Simulation summary

r2SCAN run on LiIr2Sb (lithium iridium antimonide) (space group No. 139) finished: density = 14.53 g/cm³, cohesive energy = 4.84 eV/atom, states at Fermi level = 0.30 per eV per atom
r2SCAN run on intermetallic YFeCo4 (space group No. 65) finished: net moment = 1.49 μB/atom
r2SCAN+rVV10 run on BeInI4 (beryllium indium iodide) (space group No. 16) finished: net moment = 0.00 μB/atom
PBEsol run on HfTaSi (hafnium tantalum silicide) (space group No. 46) finished: lowest optical phonon at the zone centre (negative if imaginary) = 109.7 cm⁻¹, electron-phonon coupling constant λ = 0.375, electrons' mean free path at 300 K = 5.269 nm
PBE run on Cr2CeSi2C (space group No. 123) finished: density = 6.21 g/cm³, energy above competing phases = -80 meV/atom, cohesive energy = 5.42 eV/atom, states at Fermi level = 0.86 per eV per atom
PBE run on Al4Ga3InP6As2 (space group No. 8) finished: mean electron mass = 0.20 m_e
Boltzmann equation in PET-OMat, on a structure that the potential relaxed and DFT didn't run on Rb3CrN3 (space group C2/m), temperature: 300 finished: mean lattice thermal conductivity at 300 K by the Boltzmann equation in a learned potential = 0.77 W/(m K), lattice thermal conductivity in its best direction at 300 K by the Boltzmann equation in a learned potential = 1.02 W/(m K), lattice thermal conductivity in its worst direction at 300 K by the Boltzmann equation in a learned potential = 0.59 W/(m K), ratio of the best direction's lattice thermal conductivity to the worst's at 300 K by the Boltzmann equation in a learned potential = 1.74, mean lattice thermal conductivity with one isotope of each element at 300 K by the Boltzmann equation in a learned potential = 0.79 W/(m K), mean width of the phonons, as a share of their frequency, at 300 K by the Boltzmann equation in a learned potential = 4.8 %
PBEsol run on Ta2Si (ditantalum silicide) (space group No. 140) finished: elastic constant C33 = 354.0 GPa, elastic constant C44 = 135.6 GPa, Poisson's ratio (Hill average) = 0.283, longitudinal speed of sound in a polycrystal = 5.302 km/s, transverse speed of sound in a polycrystal = 2.916 km/s, elastic Debye temperature = 385.4 K